We ran r2SCAN+U on Ba2Sr2NiO5 (barium strontium nickel oxide) (R-3m) and found that its cell volume V (hexagonal axes) is 499.8 Å³, its number of formula units Z is 3 and its volume per atom is 16.66 Å³.
We ran r2SCAN+rVV10 on Pd2S3Cl (C2/m) and found that its cell volume V (24 atoms) is 473.0 Å³.
We ran r²SCAN on K2SCl4IBr (I4) and found that its cell volume V (Z = 2) is 530.4 Å³.
We ran PBE+D3(BJ) on InGaSe2 (indium gallium selenide) (P63mc) and found that its cell volume V is 215.3 Å³ and its number of atoms in the cell is 8.